Calculated properties

| formula | space group | theory | remark | result |
|---|---|---|---|---|
| delafossite AgRhO2 | - | r2SCAN+rVV10 | - | cell volume V (hexagonal axes, 12 atoms) 151.1 Å³ |
| Li2Ga2Se3S | C2, no. 5 | DFT-PBEsol | - | cell volume V 354.0 Å³; number of atoms in the cell 16; volume per atom 22.13 Å³ |
| Bi7TaSb24Se48 | Cm | r2SCAN+rVV10 | - | cell volume V (160 atoms) 4534 Å³ |
| RbMg3CdP3 | Pmm2, no. 25 | DFT-PBEsol | - | cell volume V (Z = 1) 191.7 Å³ |
| Au2AgSn | P-6m2, no. 187 | PET-OMat-S (machine-learned potential) | - | cell volume V 89.88 Å³; number of formula units Z 1 |
| TiRe2Mo | Fm-3m, no. 225 | BEEF-vdW | - | cell volume V (Z = 4) 244.4 Å³ |
| PbF2 | P4_12_12, no. 92 | DFT-PBE | - | cell volume V (Z = 4) 243.9 Å³ |
| C13H12BF2N3 | P-1, no. 2 | r2SCAN+rVV10 | - | cell volume V 565.4 Å³; number of atoms in the cell 62 |
| PbP2O6 | C2/m, no. 12 | DFT (r2SCAN) | - | cell volume V (18 atoms) 269.0 Å³ |
| Sr4Au4AsPBi2 | P3m1, no. 156 | PET-MAD-S 1.6 (machine-learned potential) | - | cell volume V (12 atoms) 325.2 Å³ |
| Ca5Ge | I4/mcm | DFT-PBE | - | cell volume V (24 atoms) 844.3 Å³; volume per atom 35.18 Å³ |
| TiTaW2 | Pmmm, no. 47 | DFT-PBE | - | cell volume V 66.06 Å³; number of atoms in the cell 4 |
| Au2ZnGeS4 | I-42m | DFT-PBE | - | cell volume V (Z = 2) 350.4 Å³ |
| Kr | P63/mmc | DFT (LDA) | - | cell volume V (2 atoms) 75.51 Å³ |
| BaSrAsI | R3m, no. 160 | DFT (r2SCAN) | - | cell volume V (hexagonal axes, 12 atoms) 469.7 Å³; volume per atom 39.14 Å³ |
| Cu3ZnW4O16 | P1 | DFT (r2SCAN) | - | cell volume V 265.7 Å³; number of formula units Z 1; volume per atom 11.07 Å³ |
| Y3RhAgPdGa3 | P-6, no. 174 | optPBE-vdW | - | cell volume V (Z = 1) 182.6 Å³; volume per atom 20.29 Å³ |
| wurtzite GaN | P6_3mc, no. 186 | r2SCAN+rVV10 | - | cell volume V (Z = 2) 45.44 Å³ |
| ZrSe5 | Cmcm, no. 63 | rev-vdW-DF2 | - | cell volume V (24 atoms) 629.0 Å³ |
| Cr6WSi | Pm-3, no. 200 | BEEF-vdW | - | cell volume V 98.97 Å³; number of atoms in the cell 8 |
| Ga4SnO8 | C2/m, no. 12 | MACE-MPA-0 (machine-learned potential) | - | cell volume V 312.8 Å³; number of atoms in the cell 26 |
| Mg2RuSn | F-43m, no. 216 | DFT (r2SCAN) | - | cell volume V (Z = 4) 278.2 Å³ |
| VNbCP | R3m, no. 160 | DFT (LDA) | - | cell volume V (hexagonal axes, Z = 3) 145.6 Å³; volume per atom 12.13 Å³ |
| Cs2LaReO6 | Fm-3m, no. 225 | DFT (r2SCAN) | - | cell volume V 659.6 Å³; number of atoms in the cell 40 |
| LaTi2Zn | P4/mmm, no. 123 | r2SCAN+D3(BJ)-ATM | - | cell volume V 78.88 Å³; number of atoms in the cell 4 |
| Li2US3 | C2/m, no. 12 | DFT (r2SCAN) | - | cell volume V 482.9 Å³; number of formula units Z 4 |
| NaInSe2 | I-42d, no. 122 | TM | doubtful: it relaxed to a cell whose proportions differ from the given one's by over 8% | cell volume V 462.7 Å³; number of atoms in the cell 16 |
| Sr3BiCrTc3O12 | R3, no. 146 | r2SCAN+U | - | cell volume V (hexagonal axes, Z = 3) 736.8 Å³ |
| RbZn4P3 | P4/mmm, no. 123 | LAK | - | cell volume V (Z = 1) 170.2 Å³; volume per atom 21.27 Å³ |
| NiAs-type PtSn | P6_3/mmc, no. 194 | MACE-MPA-0 (machine-learned potential) | - | cell volume V (Z = 2) 83.72 Å³ |
| ZrIrCoAl | F-43m, no. 216 | DFT (LDA) | - | cell volume V (16 atoms) 229.3 Å³; volume per atom 14.33 Å³ |
| CsHO | Pnma, no. 62 | DFT-PBEsol | - | cell volume V (12 atoms) 209.9 Å³ |